Computed values

HSE06 gives C4 Nb2 V1 W1 [Cm] a conventional cell volume (16 atoms) of 168.8 Å³ and a volume per atom of 10.55 Å³.